When In on the Cd site in tetragonal AgCd₂InS₄ (#121) is calculated with DD-RSH-CAM, the charge-state transition level (+/0) referenced to the VBM is 2.27 eV and the charge-state transition level (+/0) under the CBM is 0.03 eV.